With HSEsol, we obtain for the CuMoO₄-III(100) surface (P1̄, no. 2) (thickness t = 4.6 Å) (remark: not the ground state) a max. atomic spin moment m_s of 0.376 μB.